formula, symmetry, system, method, result
sulvanite-type Cu3NbTe4, -, 300 K, r2SCAN+rVV10, frequency at 50% cumulative lattice thermal conductivity 35 cm^-1; frequency at 90% cumulative lattice thermal conductivity 63 cm^-1
Ca3EuBr8, "R-3m, rhombohedral", -, HSE06 hybrid DFT, calculated min. direct gap 3.12 eV